Compound  Space group  Case  Theory  Remark  Result
BeTe  F-43m  +0.8% biaxial strain in the (111) plane  CHGNet 0.3.0+D3(BJ) (machine-learned potential)  -  strain energy Es 1.451 meV atom⁻¹; average in-plane normal stress (+ tensile, − compressive) 1.198 GPa
In2Al3N5  R-3m  +1% uniaxial strain along [11-20]  r²SCAN  -  strain energy Es 1.071 meV atom⁻¹; longitudinal stress in uniaxial tension (+) or compression (−) 3.624 GPa
BaCu2O2  I41/amd  -1.5% biaxial strain in the (110) plane  PBEsol  -  strain energy Es 2.853 meV atom⁻¹; average in-plane normal stress (+ tensile, − compressive) -1.664 GPa
AgGa2PSe2  I-4m2  -0.5% biaxial strain in the (001) plane  PBEsol  -  strain energy Es 0.339 meV atom⁻¹; average in-plane normal stress (+ tensile, − compressive) -0.411 GPa
Fe2CoNiB4  Amm2  +1% biaxial strain in the (010) plane, other dimensions held  PET-OMat-S (machine-learned potential)  -  strain energy Es 3.146 meV atom⁻¹; average in-plane normal stress (+ tensile, − compressive) 6.249 GPa
Ag2O  R-3m  +3.6% biaxial strain in the (0001) plane, other dimensions held  PET-MAD-S 1.6 (machine-learned potential)  -  strain energy Es 20.85 meV atom⁻¹; average in-plane normal stress (+ tensile, − compressive) 5.948 GPa
Ti6IrBi  Pm-3  +1% biaxial strain in the (001) plane  HISS  -  strain energy Es 3.296 meV atom⁻¹; average in-plane normal stress (+ tensile, − compressive) 3.059 GPa
MgZn3Se3Te  P3m1  +1% biaxial strain in the (11-20) plane  PET-OMAD-S (machine-learned potential)  -  strain energy Es 1.424 meV atom⁻¹; average in-plane normal stress (+ tensile, − compressive) 0.923 GPa
Mg2Cd3Se5  I-4m2  +1% biaxial strain in the (001) plane  PBEsol  -  strain energy Es 0.698 meV atom⁻¹; average in-plane normal stress (+ tensile, − compressive) 0.406 GPa
C4H5N3O5  P-1  -2.4% biaxial strain in the (001) plane  rVV10  -  strain energy Es 1.376 meV atom⁻¹; average in-plane normal stress (+ tensile, − compressive) -0.967 GPa
Ca3W2N6  I4/mmm  -1.2% biaxial strain in the (001) plane  PET-MAD-S 1.6 (machine-learned potential)  -  strain energy Es 4.368 meV atom⁻¹; average in-plane normal stress (+ tensile, − compressive) -4.325 GPa
NaAg2ScCl6  R-3  +2% uniaxial strain along [1-100], other dimensions held  PBEsol  -  strain energy Es 1.203 meV atom⁻¹; longitudinal stress in uniaxial tension (+) or compression (−) 0.811 GPa
GaAl2P2As  P3m1  +2% uniaxial strain along [11-20], other dimensions held  r²SCAN  -  strain energy Es 4.074 meV atom⁻¹; longitudinal stress in uniaxial tension (+) or compression (−) 3.091 GPa
Cu2ZnSi2  C2/m  -1% biaxial strain in the (001) plane  HSE06  doubtful  strain energy Es 1.670 meV atom⁻¹
A15 V3Si  Pm-3n  -1% uniaxial strain along [110]  PET-MAD-S 1.6 (machine-learned potential)  -  strain energy Es 0.910 meV atom⁻¹; longitudinal stress in uniaxial tension (+) or compression (−) -2.231 GPa
AgGaSe2O8  C2/m  -2% biaxial strain in the (001) plane  MACE-MPA-0 (machine-learned potential)  -  strain energy Es 4.417 meV atom⁻¹; average in-plane normal stress (+ tensile, − compressive) -2.381 GPa
NaLi2BiBr6  R-3  +0.75% biaxial strain in the (0001) plane  PBEsol+D3  -  strain energy Es 0.430 meV atom⁻¹; average in-plane normal stress (+ tensile, − compressive) 0.332 GPa
Cd2Zn4S3Se3  P3m1  +1% biaxial strain in the (10-10) plane  PBEsol  -  strain energy Es 1.511 meV atom⁻¹; average in-plane normal stress (+ tensile, − compressive) 1.070 GPa
TiPt2Al  P4/mmm  -3% biaxial strain in the (001) plane  HSE06  doubtful  strain energy Es 31.29 meV atom⁻¹
Tl2HgSiSe4  I-42m  +2.4% shear strain between [110] and [001]  SevenNet-0 (machine-learned potential)  -  strain energy Es 0.108 meV atom⁻¹; shear stress component 0.054 GPa
Al4NPAs2  P-42m  +1% biaxial strain in the (001) plane  TM  -  strain energy Es 1.535 meV atom⁻¹; average in-plane normal stress (+ tensile, − compressive) 1.371 GPa
AlBN2  P-4m2  -1.5% uniaxial strain along [100]  SCAN+rVV10  -  strain energy Es 3.364 meV atom⁻¹; longitudinal stress in uniaxial tension (+) or compression (−) -8.755 GPa
CsTaAs2O8  C2/m  -0.5% biaxial strain in the (010) plane  PBEsol  -  strain energy Es 0.261 meV atom⁻¹; average in-plane normal stress (+ tensile, − compressive) -0.188 GPa
AgAl4  R-3m  -2.4% uniaxial strain along [1-100]  PET-OMat-S (machine-learned potential)  -  strain energy Es 2.046 meV atom⁻¹; longitudinal stress in uniaxial tension (+) or compression (−) -1.665 GPa
Ga2Al2N3P  Cmm2  +1% biaxial strain in the (001) plane  MS0  -  strain energy Es 1.948 meV atom⁻¹; average in-plane normal stress (+ tensile, − compressive) 2.522 GPa
RbCu2VS4  Ama2  +6.75% shear strain between [100] and [010]  PBEsol  -  strain energy Es 1.573 meV atom⁻¹; shear stress component 0.361 GPa
anti-CdI2-type Ti2O  -  +3% shear strain between [11-20] and [1-100]  PET-OMat-S (machine-learned potential)  -  strain energy Es 3.544 meV atom⁻¹; shear stress component 3.238 GPa
LiZrPtIn  F-43m  -1% biaxial strain in the (001) plane  r²SCAN  -  strain energy Es 2.025 meV atom⁻¹; average in-plane normal stress (+ tensile, − compressive) -1.756 GPa
Lu2OSeF2  R-3m  +2% biaxial strain in the (11-20) plane  r²SCAN  -  strain energy Es 6.914 meV atom⁻¹; average in-plane normal stress (+ tensile, − compressive) 3.555 GPa
Cs3K2AuSb2  R-3m  +2.4% biaxial strain in the (0001) plane, other dimensions held  optB88-vdW  -  strain energy Es 6.076 meV atom⁻¹; average in-plane normal stress (+ tensile, − compressive) 0.911 GPa
Ag2InBS4  I-4  +2% biaxial strain in the (001) plane  WC  -  strain energy Es 3.187 meV atom⁻¹; average in-plane normal stress (+ tensile, − compressive) 1.320 GPa
EuHCl  P4/nmm  +1% uniaxial strain along [110]  PET-OMat-S (machine-learned potential)  -  strain energy Es 0.380 meV atom⁻¹; longitudinal stress in uniaxial tension (+) or compression (−) 0.636 GPa